First-principles data

r2SCAN+U predicts that Zn2Co3O8 (space group P6_3mc) has a conduction-band density-of-states effective mass of 19 m_0, a CB effective density of states at room temperature of 2.1e+21 cm⁻³, a separation between the lowest conduction band and the next one of the same spin of 0.00 eV, a hole mass of 9.7 m_0, a hole DOS mass mdh of 9.8 m_0 and an effective density of states for holes at room temperature of 7.7e+20 cm⁻³.